Simulation summary

According to r²SCAN with HSE06 band edges, Se vacancy in Cu2B2SeS3 (C2) has an E<sub>ZPL</sub> (hole capture, initial charge -1) of 1.37 eV, a relaxation energy for hole capture in charge state -1 of 0.20 eV, a mean energy of the phonons coupled to hole capture by a centre of charge -1 of 48 meV, a lower limit on the Huang–Rhys factor for hole capture by a center of charge -1 of 4.1, a classical barrier ΔE<sub>b</sub> for non-radiative hole capture in the -1 charge state of 1.74 eV and a photoluminescence peak energy for radiative recombination of a valence-band hole with the defect in charge state -1 of 1.17 eV.

At the r²SCAN with HSE06 band edges level, Fe on Zr's site in ZrO2 (P42/nmc) (remark: further charges may be stable) shows an E<sub>ZPL</sub> (hole capture, initial charge -2) of 3.83 eV, a relaxation energy for hole capture in charge state -2 of 0.88 eV, a mean energy of the phonons coupled to hole capture by a centre of charge -2 of 62 meV, a lower limit on the Huang–Rhys factor for hole capture by a center of charge -2 of 14.3, a classical barrier ΔE<sub>b</sub> for non-radiative hole capture in the -2 charge state of 2.45 eV and a photoluminescence peak energy for radiative recombination of a valence-band hole with the defect in charge state -2 of 2.95 eV.

At the r²SCAN with HSE06 band edges level, the F<sub>O</sub> defect in scheelite-type SrMoO<sub>4</sub> (I4<sub>1</sub>/a) shows an E<sub>ZPL</sub> (hole capture, initial charge 0) of 3.76 eV, a relaxation energy for hole capture in charge state 0 of 1.04 eV, a mean energy of the phonons coupled to hole capture by a centre of charge 0 of 73 meV, a classical barrier ΔE<sub>b</sub> for non-radiative hole capture in the 0 charge state of 1.79 eV, a photoluminescence peak energy for radiative recombination of a valence-band hole with the defect in charge state 0 of 2.72 eV and a full width at half maximum of the emission band at 300 K for hole capture at charge 0 of 0.69 eV.

At the r²SCAN with HSE06 band edges level, the S<sub>F</sub> defect in BaMgF<sub>4</sub> (Cmc2<sub>1</sub>) (4a (0, 0.08, 0.55)) (remark: further charges may be stable) shows an E<sub>ZPL</sub> (electron capture, initial charge 0) of 4.77 eV, a Franck–Condon relaxation energy on electron trapping by the 0 charge state of 1.30 eV, a ⟨ħω⟩ (e⁻ capture, initial q = 0) of 43 meV, a lower limit on the Huang–Rhys factor for electron capture by a center of charge 0 of 30.4 and an E<sub>em</sub> (radiative e⁻ capture, initial charge 0) of 3.47 eV.